BiTaO4 (C2/c), temperature: 300 by Boltzmann equation in PET-OMAD (on a structure that the potential relaxed and DFT didn't) → free path beyond which half of the heat is carried at 300 K by the Boltzmann equation in a learned potential 13.1 nm